Simulation summary

rhombohedral CdHgZn3S5 (R3m, No. 160) by Stillinger-Weber (force field) => unit cell volume (hexagonal axes) 652.0 Å³, number of atoms in the cell 30
B2 MnRh by SCAN => conventional cell volume (Z = 1) 27.26 Å³, volume per atom 13.63 Å³
trigonal LiAgMnF6 (P-3, No. 147) by PBE+U => unit cell volume (18 atoms) 237.6 Å³
VMnFeCo (F-43m) by DFT (r2SCAN) => unit cell volume (Z = 4) 197.4 Å³
tetragonal AgPbSeF (P4/nmm, No. 129) by DFT (PBEsol) => unit-cell volume (Z = 2) 156.4 Å³
tetragonal KGaSnS4 (I-4, No. 82) by TM => unit cell volume (14 atoms) 375.0 Å³
orthorhombic HfZrO2Se2 (Pmm2, No. 25) by DFT (PBEsol) => unit cell volume (6 atoms) 117.2 Å³
monoclinic ordered PtSi0.25Ge0.75 (Pm, No. 6) by PET-MAD-S 1.6 (machine-learned potential) => cell volume 129.0 Å³, number of atoms in the cell 8